formula & symmetry & theory & unit cell volume [Å³] & number of formula units Z \\
\hline
monoclinic Sr$_{6}$S$_{5}$Se & C2/m & DFT (PBEsol) & 650.5 & 2 \\